formula & symmetry & case & functional & result \\
\hline
LaAu$_{2}$Ga$_{2}$ & I4/mmm & - & r2SCAN & λ at the reflectance dip 400 nm; reflectivity at the dip 45 % \\
K$_{2}$UO$_{4}$ & I4/mmm & Ta-on-U substitution (TaU) & r²SCAN with HSE06 band edges & number of unpaired electrons in the +1 charge state 0.00; number of unpaired electrons in the 0 charge state 1; number of unpaired electrons in the -1 charge state 0.00 \\